At the r²SCAN level, Sc3AlN4 (C2/m) shows a theoretical density of 4.249 g/cm³, a ⟨d_NN⟩ of 2.164 angstrom, an a-axis length of 10.29 angstrom, a lattice parameter b of 3.107 angstrom, a lattice parameter c of 5.403 angstrom and a β (conventional cell) of 99.62 °. At the r²SCAN level, amorphous B7Co78Nb15 alloy (remark: a learned potential made the glass) shows a mass per unit volume of 8.73 g/cm³. At the PBEsol level, MnCo2B4 (Immm) shows a theoretical density of 6.863 g/cm³, a ⟨d_NN⟩ of 1.888 angstrom, an a-axis length of 2.899 angstrom, a lattice parameter b of 2.951 angstrom, a lattice parameter c of 12.22 angstrom and a Co-site bond length averaged over the 7 nearest neighbours of 2.076 angstrom. At the r²SCAN level, Pd3Ag4 (Immm) shows a theoretical density of 11.02 g/cm³, a decomposition energy ΔE_d (compound minus competing phases) of 6 meV/atom, a cohesive energy of 3.47 eV per atom and a total DOS at the Fermi energy of 0.36 per eV per atom. According to r²SCAN, Y3Sc2In2N7 (R-3m) has a theoretical density of 6.189 g/cm³, a ⟨d_NN⟩ of 2.347 angstrom, an a-axis length of 3.354 angstrom, a lattice parameter c of 56.52 angstrom and an In-site bond length averaged over the 6 nearest neighbours of 2.355 angstrom. At the r2SCAN+rVV10 level, BiTe2 (C2/m) shows a theoretical density of 7.34 g/cm³, a decomposition energy ΔE_d (compound minus competing phases) of 42 meV/atom, a cohesive energy of 2.70 eV per atom and a total DOS at the Fermi energy of 0.091 per eV per atom. According to r2SCAN+rVV10, a-SiO2-Al2O3-ZrO2 (29.2 mol% ZrO2 and 17 mol% Al2O3, balance SiO2) (remark: a learned potential made the glass) has a density (d) of 3.359 g/cm³, a Young's modulus (Y) of 96.337 GPa, an average cation CN of 4.625, an average nearest-neighbor bond length of 1.834 angstrom and a ΔE_f of -3.168 eV per atom. At the r2SCAN+rVV10 level, CuHgPCl (Cmmm) shows a theoretical density of 5.87 g/cm³, a decomposition energy ΔE_d (compound minus competing phases) of 95 meV/atom, a cohesive energy of 2.78 eV per atom and a total DOS at the Fermi energy of 0.18 per eV per atom. According to r²SCAN, ZnNiCr4S8 (F-43m) (remark: elastically unstable) has a theoretical density of 3.99 g/cm³. According to r2SCAN+rVV10, Cs2NpPu2S6 (C2/m) has a theoretical density of 5.56 g/cm³. At the r2SCAN+rVV10 level, MgSnO3 (Cmcm) shows a theoretical density of 5.93 g/cm³, a decomposition energy ΔE_d (compound minus competing phases) of 147 meV/atom and a cohesive energy of 4.98 eV per atom. According to r2SCAN+rVV10, InGa3S6 (P1) has a theoretical density of 3.84 g/cm³, a decomposition energy ΔE_d (compound minus competing phases) of 14 meV/atom and a cohesive energy of 3.82 eV per atom. According to r2SCAN+rVV10, a-Al2O3-B2O3-SiO2-CaO (18.6 mol% SiO2, 16.9 mol% B2O3 and 11.9 mol% CaO, balance Al2O3) (remark: a learned potential made the glass) has a mass per unit volume of 2.85 g/cm³. According to r2SCAN+rVV10, WAs2 (C2/m) has a theoretical density of 10.96 g/cm³, a decomposition energy ΔE_d (compound minus competing phases) of 4 meV/atom, a cohesive energy of 4.93 eV per atom and a total DOS at the Fermi energy of 0.34 per eV per atom. At the r²SCAN level, Y2NiAlGe5 (Amm2) shows a theoretical density of 6.02 g/cm³, a decomposition energy ΔE_d (compound minus competing phases) of 53 meV/atom, a cohesive energy of 4.55 eV per atom and a total DOS at the Fermi energy of 0.37 per eV per atom. At the r²SCAN level, La2C3 (I-43d) shows a theoretical density of 6.04 g/cm³. As measured, it has a density of 6.08 g/cm³. At the HSE06 level, RbCsSe (P4/nmm) shows a theoretical density of 3.716 g/cm³, a ⟨d_NN⟩ of 3.390 angstrom, an a-axis length of 5.436 angstrom, a lattice parameter c of 8.993 angstrom and a Cs-site bond length averaged over the 4 nearest neighbours of 3.541 angstrom. At the r²SCAN level, Cd3In2Se6 (R3) shows a theoretical density of 5.32 g/cm³, a decomposition energy ΔE_d (compound minus competing phases) of 20 meV/atom and a cohesive energy of 2.84 eV per atom. According to PBEsol, TiNbGe (Pmmn) has a theoretical density of 7.121 g/cm³, a ⟨d_NN⟩ of 2.607 angstrom, an a-axis length of 3.521 angstrom, a lattice parameter b of 3.928 angstrom, a lattice parameter c of 7.197 angstrom and a Nb-site bond length averaged over the 10 nearest neighbours of 2.772 angstrom. According to r²SCAN, Ca3B4 (Pmc2_1) (without spin polarization) has a theoretical density of 2.05 g/cm³, a cohesive energy of 4.68 eV per atom and a total DOS at the Fermi energy of 0.45 per eV per atom. At the r²SCAN level, Cs3KAu2P2 (Pm) shows a theoretical density of 5.501 g/cm³, a ⟨d_NN⟩ of 2.986 angstrom, an a-axis length of 6.429 angstrom, a lattice parameter b of 6.595 angstrom, a lattice parameter c of 6.753 angstrom and a β (conventional cell) of 109.6 °. According to r2SCAN+U, CoWO3(BO3) (P1) has a theoretical density of 6.40 g/cm³ and a decomposition energy ΔE_d (compound minus competing phases) of 106 meV/atom. At the r²SCAN level, Cu5Ag4 (I4/mmm) shows a theoretical density of 9.84 g/cm³, a decomposition energy ΔE_d (compound minus competing phases) of 47 meV/atom, a cohesive energy of 3.39 eV per atom and a total DOS at the Fermi energy of 0.29 per eV per atom. At the r²SCAN level, SrCa3Pt2Pd (R-3m) (R-3m ordering, 50% unlike pairs) shows a theoretical density of 6.688 g/cm³, a ⟨d_NN⟩ of 3.000 angstrom, an a-axis length of 4.953 angstrom and a lattice parameter c of 49.39 angstrom. At the r2SCAN+rVV10 level, Tl2CaCdF6 (Pmma) shows a theoretical density of 6.77 g/cm³, a decomposition energy ΔE_d (compound minus competing phases) of 22 meV/atom and a cohesive energy of 4.12 eV per atom. At the r2SCAN+rVV10 level, a-La0.79Mg0.21O1.395 (remark: a learned potential made the glass) shows a density (d) of 5.817 g/cm³, a Young's modulus (Y) of 78.153 GPa, an average cation CN of 5.910, an average nearest-neighbor bond length of 2.381 angstrom and a ΔE_f of -3.480 eV per atom. According to r2SCAN+rVV10, a-Ge31In18S41Te10 (remark: a learned potential made the glass) has a mass per unit volume of 4.54 g/cm³. According to r²SCAN, CuBe2BS4 (P-42m) has a theoretical density of 3.20 g/cm³, a decomposition energy ΔE_d (compound minus competing phases) of 68 meV/atom and a cohesive energy of 4.45 eV per atom. At the r²SCAN level, Zr2TiAg2 (Cmmm) shows a theoretical density of 7.35 g/cm³. According to r²SCAN, TiRhAgSn (F-43m) has a theoretical density of 9.354 g/cm³, a ⟨d_NN⟩ of 2.792 angstrom, an a-axis length of 6.447 angstrom and an Ag-site bond length averaged over the 8 nearest neighbours of 2.792 angstrom. According to HSE06, Zr4Au4AlGa3 (P-43m) (+2% strain applied along the [001] axis) has a theoretical density of 9.334 g/cm³, a ⟨d_NN⟩ of 2.711 angstrom, a shortest Zr–neighbor distance in the first coordination shell of 2.711 angstrom, a longest center-to-vertex distance in the Zr coordination polyhedron of 2.736 angstrom and an avg. transverse strain ε_T of -0.678 %. According to r²SCAN, Co2O(PO4) (C2/c) has a theoretical density of 4.43 g/cm³, a decomposition energy ΔE_d (compound minus competing phases) of 11 meV/atom and a cohesive energy of 5.15 eV per atom.